According to r²SCAN, LaYPt$_4$Ge$_4$ (lanthanum yttrium platinum germanide) (space group P4mm) has a width of the hyperbolic region of 0.00 eV and an interband ε$_2$ averaged over 800–2500 nm of 33.

At the r²SCAN level, the Ca-La-Pd-Ga compound CaLaPdGa (space group Amm2) shows a width of the hyperbolic region of 0.00 eV and an interband ε$_2$ averaged over 800–2500 nm of 39.

At the r²SCAN level, NaHg2 (space group P6/mmm) shows a width of the hyperbolic region of 0.31 eV and an interband ε$_2$ averaged over 800–2500 nm of 1.3.

At the r²SCAN level, the La-Y-Ir compound La$_3$Y$_2$Ir$_2$ (space group C2/m) shows a width of the hyperbolic region of 0.00 eV and an interband ε$_2$ averaged over 800–2500 nm of 42.

According to r²SCAN, the Sc-Au-Al compound Sc$_2$Au$_8$Al (space group Immm) has a width of the hyperbolic region of 0.00 eV and an interband ε$_2$ averaged over 800–2500 nm of 38.

At the r²SCAN level, the Fe-Co compound Fe$_3$Co (space group Cmmm) shows a width of the hyperbolic region of 0.00 eV and an interband ε$_2$ averaged over 800–2500 nm of 21.

According to r²SCAN+rVV10, BaPtAs (space group I41md) has a width of the hyperbolic region of 0.06 eV and an interband ε$_2$ averaged over 800–2500 nm of 17.

At the r²SCAN level, YZrFe4Si4 (space group P4/mmm) shows a width of the hyperbolic region of 0.00 eV and an interband ε$_2$ averaged over 800–2500 nm of 32.

According to r²SCAN, the La-Pt-Ga-Al compound La$_2$Pt$_3$Ga$_4$Al (space group P-4m2) has a width of the hyperbolic region of 0.00 eV and an interband ε$_2$ averaged over 800–2500 nm of 32.

At the r²SCAN level, the Mg-Pt-Zn compound MgPt$_2$Zn (space group Cmmm) shows a width of the hyperbolic region of 0.00 eV and an interband ε$_2$ averaged over 800–2500 nm of 13.

At the r²SCAN level, the Zr-Ta-Nb compound ZrTa$_8$Nb$_2$ (space group C2/m) shows a width of the hyperbolic region of 0.00 eV and an interband ε$_2$ averaged over 800–2500 nm of 25.

At the r²SCAN level, ZrPt2Ag (space group I4/mmm) shows a width of the hyperbolic region of 0.16 eV and an interband ε$_2$ averaged over 800–2500 nm of 12.

According to r²SCAN, the Hf-Fe-Zn compound Hf$_3$Fe$_2$Zn$_3$ (space group P-62m) has a width of the hyperbolic region of 0.00 eV and an interband ε$_2$ averaged over 800–2500 nm of 44.

According to r²SCAN, the La-Ni-Rh-Sn compound La$_2$NiRh$_3$Sn$_4$ (space group P-4m2) has a width of the hyperbolic region of 0.00 eV and an interband ε$_2$ averaged over 800–2500 nm of 32.

According to r²SCAN, SrMg11Ni (space group C2/m) has a width of the hyperbolic region of 0.00 eV and an interband ε$_2$ averaged over 800–2500 nm of 50.

According to r²SCAN, Ca3Pt3Si (space group C2/m) has a width of the hyperbolic region of 0.00 eV and an interband ε$_2$ averaged over 800–2500 nm of 32.

According to r²SCAN, the Sr-Co-Ga compound SrCo$_2$Ga (space group R-3m) has a width of the hyperbolic region of 0.64 eV and an interband ε$_2$ averaged over 800–2500 nm of 14.

According to r²SCAN, the Ca-Pt-Al compound Ca$_3$PtAl$_3$ (space group C2/m) has a width of the hyperbolic region of 0.00 eV and an interband ε$_2$ averaged over 800–2500 nm of 31.

According to r²SCAN, the Sr-Au-In compound SrAuIn (space group P-62m) has a width of the hyperbolic region of 0.00 eV and an interband ε$_2$ averaged over 800–2500 nm of 35.

At the r²SCAN level, CaAuZnAl2 (space group I4mm) shows a width of the hyperbolic region of 0.00 eV and an interband ε$_2$ averaged over 800–2500 nm of 23.

According to r²SCAN+rVV10, LaYAsTe (space group R3m) has a width of the hyperbolic region of 0.06 eV and an interband ε$_2$ averaged over 800–2500 nm of 5.1.

According to r²SCAN+rVV10, Ge3 La8 P1 Te4 (space group R-3m) has a width of the hyperbolic region of 0.00 eV and an interband ε$_2$ averaged over 800–2500 nm of 6.5.

According to r²SCAN, the Th-Co-Au compound Th$_2$Co$_2$Au (space group Cmmm) has a width of the hyperbolic region of 0.00 eV and an interband ε$_2$ averaged over 800–2500 nm of 42.

At the r²SCAN level, LaAg4Zn2 (space group I4/mmm) shows a width of the hyperbolic region of 0.00 eV and an interband ε$_2$ averaged over 800–2500 nm of 36.